First-principles data

* FrAmS₂ [R-3m, No. 166]: r2SCAN+rVV10 absorption of a small sphere in water (400 to 700 nm) 6.6 μm²/μm³, absorption of a small sphere in water (700 to 1350 nm) 1.5 μm²/μm³
* Hf2ZrO [Pnna]: DFT (r2SCAN) absorption of a small sphere in water (400 to 700 nm) 14 μm²/μm³, absorption of a small sphere in water (700 to 1350 nm) 4.6 μm²/μm³
* Pd12Bi3Te [P4/mmm]: DFT (r2SCAN) absorption of a small sphere in water (400 to 700 nm) 14 μm²/μm³, absorption of a small sphere in water (700 to 1350 nm) 4.1 μm²/μm³
* Ca₆Au₅P [Immm, No. 71]: DFT (r2SCAN) absorption of a small sphere in water (400 to 700 nm) 28 μm²/μm³, absorption of a small sphere in water (700 to 1350 nm) 8.0 μm²/μm³